First-principles data

DFT (PBEsol) run on Sc3RhCo2 (space group P4/mmm), (101) surface, 5.9 Å film finished: E_surf = 2.27 J/m^2
r2SCAN+U run on Mg4MnO5 (space group R-3m) finished: magnetisation μ_0M = 0.00 T, FM stabilisation energy against the most favourable competing order = -55 meV per magnetic atom
r2SCAN meta-GGA run on Co3Si2 (space group R-3m), lattice fixed to that of Co3Ge2 finished: lowest zone-center optical phonon frequency (negative if imaginary) = 127.6 cm⁻¹
r2SCAN+rVV10 with HSE06 band edges run on P63mc ZnO(11-20) on I-42m Cu2CdSnTe4(101) finished: valence band lineup (film measured from the substrate) = -1.60 eV, conduction band lineup (film measured from the substrate) = 0.41 eV
r2SCAN+SOC run on indium sesquitelluride (In2Te3) (space group Cc) finished: r²SCAN bandgap including SOC = 0.75 eV [experimental value: In2Te3 (sphalerite, high-temperature, F-43m): band gap = 1.0 eV (298 K, approximate)]
r2SCAN+SOC run on rock-salt calcium monosulfide finished: valence-band Δ_SO = 0.090 eV, spin splitting of the valence band = 0.00 meV, coefficient α of the SOC-induced valence-band spin splitting = 0.00 eV Å, spin-orbit-induced spin splitting in the conduction band = 0.00 meV, conduction-band spin-splitting coefficient α = 0.00 eV Å
r2SCAN meta-GGA run on Sr5PtAg2 (space group C2/c) finished: electronic density of states N(E_F) with SO coupling = 0.56 per eV per atom
r2SCAN meta-GGA run on ordered Mg0.25Cd0.75Te (space group I-42m) (remark: signs depend on the cell's orientation) finished: SHG tensor component d14 = 43.1 pm/V
DFT (PBEsol) run on Zr4FeNi (space group P4/mmm) (remark: without LO-TO splitting) finished: highest optical phonon frequency at Γ = 224 cm⁻¹
rev-vdW-DF2 run on MgAsTe2Br (space group R-3m) finished: sliding barrier ΔE_slide = 1.15 meV Å⁻², interlayer sliding barrier (at the harder gap if there are two) = 2.65 meV Å⁻²
r2SCAN meta-GGA run on YGa3 (space group P63/mmc) finished: mean E_vac for a set of vacancies = 1.08 eV
r2SCAN+rVV10 run on Rb2Hg2SnI4 (space group I4/mmm) finished: 450 nm reflectance = 23 %, 550 nm reflectance = 28 %, 633 nm reflectance = 27 %, 650 nm reflectance = 26 %